[GW (G0W0 from r2SCAN)] half-Heusler TiPtGe, start: r²SCAN: calculated Eg = 1.22 eV
[DFT-LDA] Pt3Zn (P-6m2): calculated Eg = 0.00 eV
[r2SCAN meta-GGA] In2SnSe (Pmn21): calculated Eg = 0.00 eV
[RS-DDH] HfSe2Br2 (No. 2): calculated Eg = 2.61 eV
[HSE06 hybrid DFT] Sc2AsO (No. 166): calculated Eg = 0.00 eV
[HSE06 hybrid DFT] Sn2SeS (No. 160): calculated Eg = 0.21 eV
[HSE06 hybrid DFT] WPt2Se3Te3 (Cm), at 4 GPa: calculated Eg = 0.00 eV
[r2SCAN meta-GGA] LaAu3Al4 (No. 123): calculated Eg = 0.00 eV
[HSE06 hybrid DFT] SnGeSb2Te2 (P3m1) (remark: without spin-orbit coupling): calculated Eg = 0.07 eV
[DFT-LDA] Zn2Sn2As3Sb (No. 5): calculated Eg = 0.00 eV
[HSE06 hybrid DFT] BaCa3Ni6Cu2 (No. 160): calculated Eg = 0.00 eV
[HSE06 hybrid DFT] Lu2O3 (Ia-3): calculated Eg = 5.39 eV; vs experiment: band gap = 5.8 eV (cubic)